| Formula | Symmetry | Method | Remark | Result | lab value |
|---|---|---|---|---|---|
| Hg2Pt3O8 | R-3m, rhombohedral | r2SCAN meta-GGA | - | ΔE_hull 0.0 meV per atom; cohesive energy (E_coh) 3.70 eV per atom; ρ 10.63 g/cm^3; formation energy with SOC -0.587 eV per atom | - |
| SrSeO3 | P1 | r2SCAN meta-GGA | - | ΔE_hull 35 meV per atom; cohesive energy (E_coh) 4.59 eV per atom; ρ 3.53 g/cm^3 | - |
| BaCrO4 | Pnma, orthorhombic | r2SCAN meta-GGA | - | ΔE_hull 0.0 meV per atom; cohesive energy (E_coh) 5.40 eV per atom; ρ 4.55 g/cm^3 | density = 4.498 g/cm³ (293 K) |
| Cd3ZnCl8 | R-3m, rhombohedral | r²SCAN+rVV10 | - | ΔE_hull 13 meV per atom; cohesive energy (E_coh) 2.76 eV per atom; ρ 3.99 g/cm^3 | - |
| FrCuPuS3 | Cmcm | r²SCAN+rVV10 | - | ΔE_hull 0.0 meV per atom; ρ 6.54 g/cm^3; formation energy with SOC -1.510 eV per atom | - |
| Cs3Tm2BiTe6 | C2/m, monoclinic | r²SCAN+rVV10 | 4f levels left out | ΔE_hull 3 meV per atom; ρ 6.11 g/cm^3; formation energy with SOC -1.304 eV per atom | - |
| SrMn2P2 | I4/mmm, tetragonal | r2SCAN meta-GGA | - | ΔE_hull 0.0 meV per atom; cohesive energy (E_coh) 4.00 eV per atom; ρ 4.36 g/cm^3 | - |
| beta-RuP4 | P-1 | r2SCAN meta-GGA | - | ΔE_hull 0.0 meV per atom; cohesive energy (E_coh) 4.50 eV per atom; ρ 4.79 g/cm^3 | density = 4.84 g/cm³ (h (triclinic), 298 K, X-ray density) |
| Pb3(B3O7)(NO3) | Pnma | r2SCAN meta-GGA | - | ΔE_hull 0.0 meV per atom; cohesive energy (E_coh) 5.28 eV per atom; ρ 5.94 g/cm^3; formation energy with SOC -1.684 eV per atom | - |
| Na5LiNi2(CO3)2(PO4)2 | Pm, monoclinic | r²SCAN+U | - | ΔE_hull 13 meV per atom; ρ 3.13 g/cm^3 | - |
| MnNpF6 | Fm-3m | r²SCAN+U | - | ΔE_hull 31 meV per atom; ρ 4.31 g/cm^3; formation energy with SOC -3.586 eV per atom | - |
| KAu3SeS | P3m1, trigonal | r²SCAN+rVV10 | - | ΔE_hull 42 meV per atom; cohesive energy (E_coh) 3.44 eV per atom; ρ 7.84 g/cm^3; formation energy with SOC -0.403 eV per atom | - |
| CsBa2MoF8 | P2/m, monoclinic | r²SCAN+U | - | ΔE_hull 66 meV per atom; ρ 4.78 g/cm^3 | - |
| K2NaTlAs2 | Ibam | r²SCAN+rVV10 | - | ΔE_hull 0.0 meV per atom; cohesive energy (E_coh) 2.41 eV per atom; ρ 4.29 g/cm^3; formation energy with SOC -0.507 eV per atom | - |
| K2NiVSe4 | Fddd, orthorhombic | r²SCAN+rVV10 | - | ΔE_hull 5 meV per atom; cohesive energy (E_coh) 3.83 eV per atom; ρ 3.95 g/cm^3 | - |
| TlYTe2 | R-3m, rhombohedral | r²SCAN+rVV10 | - | ΔE_hull 0.0 meV per atom; cohesive energy (E_coh) 4.17 eV per atom; ρ 6.68 g/cm^3; formation energy with SOC -1.204 eV per atom | density = 6.49 g/cm³ (α-NaFeO2 type, X-ray density) |
| Li2MgPaTe4 | P2/m, monoclinic | r²SCAN+rVV10 | - | ΔE_hull 24 meV per atom; cohesive energy (E_coh) 3.81 eV per atom; ρ 5.89 g/cm^3; formation energy with SOC -1.065 eV per atom | - |
| Pb2PuO5 | C2/m | r²SCAN+U | - | ΔE_hull 122 meV per atom; ρ 9.02 g/cm^3 | - |
| Ga2AmSe4 | Cccm | r²SCAN+rVV10 | One compound that might be among its lowest competing phases, Ga5Am9Se21 (structure by analogy, space group R3, with 70 atoms in its primitive cell), went uncalculated, so the energy above the hull may be too low | ΔE_hull 17 meV per atom | - |
| KTl2CuCl5 | I4cm | r²SCAN+U+rVV10 | - | ΔE_hull 37 meV per atom; ρ 4.80 g/cm^3; formation energy with SOC -1.202 eV per atom | - |
| SrCaO2 | R-3m, rhombohedral | r2SCAN meta-GGA | - | ΔE_hull 28 meV per atom; cohesive energy (E_coh) 5.46 eV per atom; ρ 4.30 g/cm^3 | - |
| KFeCr2O8 | C2/m, monoclinic | r²SCAN+U | - | ΔE_hull 0.0 meV per atom; ρ 2.99 g/cm^3 | - |
| CsPbSeF | R-3m | r²SCAN+rVV10 | - | ΔE_hull 90 meV per atom; cohesive energy (E_coh) 3.57 eV per atom; ρ 5.80 g/cm^3; formation energy with SOC -1.652 eV per atom | - |
| RbZnPuSe3 | Cmcm | r²SCAN+rVV10 | - | ΔE_hull 0.0 meV per atom; cohesive energy (E_coh) 3.88 eV per atom; ρ 6.01 g/cm^3; formation energy with SOC -1.478 eV per atom | - |